Computed values

TaVRuAl (space group F-43m) / r2SCAN / free-carrier plasma frequency 0.42 eV / RMS Fermi velocity 1.80 ×10⁵ m/s / λ × ρ0 532 ×10⁻¹⁶ Ω m² / transport spin polarization 2 %
Zr6Pt2P (space group P-62m) / r2SCAN / free-carrier plasma frequency 2.13 eV / RMS Fermi velocity 2.14 ×10⁵ m/s / λ × ρ0 26.3 ×10⁻¹⁶ Ω m² / minimum plasma frequency 1.67 eV / maximum plasma frequency 2.83 eV / resistivity–mean free path product along the best axis 16.3 ×10⁻¹⁶ Ω m²
Sc2IrAu (space group P4/mmm) / r2SCAN / free-carrier plasma frequency 5.31 eV / RMS Fermi velocity 6.57 ×10⁵ m/s / λ × ρ0 12.0 ×10⁻¹⁶ Ω m² / minimum plasma frequency 4.54 eV / maximum plasma frequency 6.58 eV / resistivity–mean free path product along the best axis 7.90 ×10⁻¹⁶ Ω m²
Bi4Sb3Te (space group Pm) / r2SCAN+rVV10 / free-carrier plasma frequency 5.08 eV / RMS Fermi velocity 8.28 ×10⁵ m/s / λ × ρ0 17.4 ×10⁻¹⁶ Ω m² / minimum plasma frequency 4.28 eV / maximum plasma frequency 6.05 eV / resistivity–mean free path product along the best axis 12.6 ×10⁻¹⁶ Ω m²
VFe4Rh (space group Cmmm) / r2SCAN / free-carrier plasma frequency 5.15 eV / RMS Fermi velocity 4.55 ×10⁵ m/s / λ × ρ0 9.37 ×10⁻¹⁶ Ω m² / minimum plasma frequency 4.44 eV / maximum plasma frequency 5.50 eV / resistivity–mean free path product along the best axis 8.13 ×10⁻¹⁶ Ω m²
TiVIn2 (space group P4/mmm) / r2SCAN / free-carrier plasma frequency 3.09 eV / RMS Fermi velocity 3.44 ×10⁵ m/s / λ × ρ0 19.6 ×10⁻¹⁶ Ω m² / minimum plasma frequency 2.70 eV / maximum plasma frequency 3.75 eV / resistivity–mean free path product along the best axis 14.2 ×10⁻¹⁶ Ω m²
VW3Cr2B4 (space group Amm2) / r2SCAN / free-carrier plasma frequency 4.57 eV / RMS Fermi velocity 4.37 ×10⁵ m/s / λ × ρ0 11.3 ×10⁻¹⁶ Ω m² / minimum plasma frequency 3.94 eV / maximum plasma frequency 4.86 eV / resistivity–mean free path product along the best axis 10.3 ×10⁻¹⁶ Ω m²
Y8Cu (space group P-62m) / r2SCAN / free-carrier plasma frequency 1.58 eV / RMS Fermi velocity 2.71 ×10⁵ m/s / λ × ρ0 59.9 ×10⁻¹⁶ Ω m² / minimum plasma frequency 1.20 eV / maximum plasma frequency 2.14 eV / resistivity–mean free path product along the best axis 34.6 ×10⁻¹⁶ Ω m²
NiPd2Cu (space group P4/mmm) / r2SCAN / free-carrier plasma frequency 6.23 eV / RMS Fermi velocity 5.48 ×10⁵ m/s / λ × ρ0 8.26 ×10⁻¹⁶ Ω m² / minimum plasma frequency 6.21 eV / maximum plasma frequency 6.26 eV / resistivity–mean free path product along the best axis 8.20 ×10⁻¹⁶ Ω m²
CaLaPd2Al4 (space group Amm2) / r2SCAN / free-carrier plasma frequency 3.66 eV / RMS Fermi velocity 4.39 ×10⁵ m/s / λ × ρ0 17.8 ×10⁻¹⁶ Ω m² / minimum plasma frequency 3.28 eV / maximum plasma frequency 4.23 eV / resistivity–mean free path product along the best axis 14.0 ×10⁻¹⁶ Ω m²
BaPdPtSb2 (space group I4/mmm) / r2SCAN+rVV10 / free-carrier plasma frequency 3.72 eV / RMS Fermi velocity 5.99 ×10⁵ m/s / λ × ρ0 23.1 ×10⁻¹⁶ Ω m² / minimum plasma frequency 2.46 eV / maximum plasma frequency 4.21 eV / resistivity–mean free path product along the best axis 18.2 ×10⁻¹⁶ Ω m²
Zr2Ir2Zn (space group Immm) / r2SCAN / free-carrier plasma frequency 3.93 eV / RMS Fermi velocity 3.50 ×10⁵ m/s / λ × ρ0 12.7 ×10⁻¹⁶ Ω m² / minimum plasma frequency 3.05 eV / maximum plasma frequency 4.85 eV / resistivity–mean free path product along the best axis 8.96 ×10⁻¹⁶ Ω m²